formula & space group & theory & result \\
\hline
RhNaS2 & #160 & PBEsol & volume of the conventional unit cell (hexagonal axes) 212.0 Å³; number of formula units Z 3 \\
In2Ti3Hf3 & #21 & WC & volume of the conventional unit cell 309.8 Å³; number of formula units Z 2; volume per atom 19.36 Å³ \\
cadmium dibromide & #186 & PET-MAD-S 1.6+D3(BJ) (machine-learned potential) & unit cell volume (Z = 2) 171.7 Å³ \\
hieratite (potassium silicofluoride) & - & r2SCAN & cell volume 514.4 Å³; number of atoms in the cell 36 \\
Sc2BaO4 & #227 & r2SCAN & unit cell volume 841.7 Å³; number of formula units Z 8 \\
TaErHoB6 & #183 & r2SCAN+rVV10 & cell volume V 95.40 Å³; number of formula units Z 1 \\
NiCoMn2 & #119 & PET-OMat-S (machine-learned potential) & conventional cell volume 89.24 Å³; number of atoms in the cell 8; volume per atom 11.15 Å³ \\
InAu & #141 & r2SCAN-L & cell volume (8 atoms) 168.7 Å³ \\